First-principles data

Crystal	Symmetry	Functional	Result
LaInOSe2	Aem2	DFT (r2SCAN)	formation enthalpy -2.05 eV atom⁻¹
CaAs2O6	P-31m	DFT (r2SCAN)	crystallographic density Dx 4.59 g/cm³; energy above the convex hull of competing phases -73 meV per atom; energy of cohesion 4.70 eV atom⁻¹